Li3Lu3C2Cl4 in P-3m1; r2SCAN meta-GGA; net moment per formula unit 0.00 μB
Fe2 Pd3 Zn1 in P4/mmm, #123; WC (remark: another spin order may be lower); net moment per formula unit 6.68 μB